Simulation summary

compound	symmetry	functional	unit cell volume (Z = 2) [Å³]
AuKC2	P42/mmc	SevenNet-0 (machine-learned potential)	213.8